DFT results

formula; symmetry; method; result
PbTa2N2Cl6; C2/m; r2SCAN+rVV10; "conventional cell volume 481.4 Å³; number of atoms in the cell 22"
tetragonal SiS2; I-42d; DFT-LDA; "cell volume V 248.1 Å³; number of formula units Z 4"
CrIn; Fd-3m, cubic; GGA-PBEsol; unit-cell volume (16 atoms) 279.6 Å³
Cs3LaCl6; R3, rhombohedral; r2SCAN0; unit-cell volume (hexagonal axes, Z = 3) 1267 Å³
K2InGaSn4; Cc; r2SCAN+rVV10; "volume of the conventional unit cell 961.3 Å³; number of formula units Z 4; volume per atom 30.04 Å³"
AgAuSrO2; C2/c, monoclinic; GGA-PBEsol; "volume of the conventional unit cell 346.7 Å³; number of atoms in the cell 20; volume per atom 17.34 Å³"
TiTa3N4; P-6m2, hexagonal; GGA-PBEsol; "volume of the conventional unit cell (Z = 1) 82.88 Å³; volume per atom 10.36 Å³"
ZrTiPd2; P4/mmm, tetragonal; HSE; "conventional cell volume (4 atoms) 68.05 Å³; volume per atom 17.01 Å³"
Ru2Cu; I4/mmm; HSE; cell volume V (Z = 2) 77.82 Å³
SrCaZnTe3; Cmcm, orthorhombic; HISS; "unit cell volume (Z = 4) 772.4 Å³; volume per atom 32.18 Å³"
HfVO4; P21/c; GGA-PBEsol; "cell volume 131.7 Å³; number of atoms in the cell 12; volume per atom 10.98 Å³"
SbNb2AsO10; Pm, monoclinic; PET-OMAD-S (machine-learned potential); "unit cell volume (Z = 1) 184.7 Å³; volume per atom 13.19 Å³"
orthorhombic SrCuO2; -; MACE-MPA-0 (machine-learned potential); "volume of the conventional unit cell 235.7 Å³; number of formula units Z 4; volume per atom 14.73 Å³"
AgAuCu4Ga2Te8; Imm2, orthorhombic; HSE; "unit cell volume (32 atoms) 883.5 Å³; volume per atom 27.61 Å³"
CsErS2; R-3m, rhombohedral; Hartree-Fock; unit cell volume (hexagonal axes, Z = 3) 383.2 Å³
LaCrRuO6; P-1, triclinic; r2SCAN+U; unit cell volume (Z = 2) 233.1 Å³
NaLi2P; Fm-3m, cubic; r²SCAN; unit cell volume (16 atoms) 240.1 Å³
InAg; Pmma, orthorhombic; DFT-LDA; "cell volume 75.78 Å³; number of formula units Z 2; volume per atom 18.94 Å³"
zirconium disulphide; Fd-3m, cubic; r2SCAN+rVV10; "cell volume V 1122 Å³; number of formula units Z 16"
Sr3InGe3; C2/m, monoclinic; r²SCAN; unit cell volume (Z = 4) 789.9 Å³
orthorhombic tridymite (SiO2); C2221; rigid-ion Morse (force field); "conventional cell volume 365.4 Å³; number of atoms in the cell 24; volume per atom 15.23 Å³"
α-tungsten hemicarbide; P-3m1, trigonal; r²SCAN; volume of the conventional unit cell (3 atoms) 37.63 Å³
La4O; Pm-3m, cubic; BEEF-vdW; "volume of the unit cell 143.7 Å³; number of formula units Z 1"
C15 SrPt2; -; r²SCAN; "unit-cell volume (24 atoms) 479.7 Å³; volume per atom 19.99 Å³"